Sr2TiMoO6 (Fm-3m); r2SCAN; K0 193 GPa
hexagonal Hf6NiSn2 (No. 189); r2SCAN; K0 129 GPa
orthorhombic CrAlB (No. 63); r2SCAN; K0 206 GPa
CaZn3Au4 (P4/mmm); PBEsol; K0 102 GPa
tetragonal YCrGa5 (No. 123); r2SCAN; K0 76 GPa
rhombohedral Mg4Pd2PtAu (No. 166); r2SCAN; K0 108 GPa
tetragonal La2Cu4GaGe3 (No. 115); r2SCAN; K0 101 GPa
monoclinic Mg8PtAg2 (No. 12); r2SCAN; K0 54 GPa
monoclinic Ba12Pt5Ag (No. 12); r2SCAN+rVV10; K0 15 GPa
tetragonal Ti2Ni12AlGa (No. 139); PET-OMat-S (machine-learned potential); K0 186 GPa
IrIn3 (Cmcm); PET-OMAD-S (machine-learned potential); K0 97 GPa
tetragonal Sc3TaPt12 (No. 123); r2SCAN; K0 232 GPa
MnCoAl2 (P4/mmm); r2SCAN; K0 119 GPa
tetragonal TiCo4Zn3 (No. 139); r2SCAN; K0 140 GPa
Ba2Cu2In (Immm); r2SCAN; K0 34 GPa
hexagonal Ti2PdCuGa2 (No. 187); r2SCAN; K0 142 GPa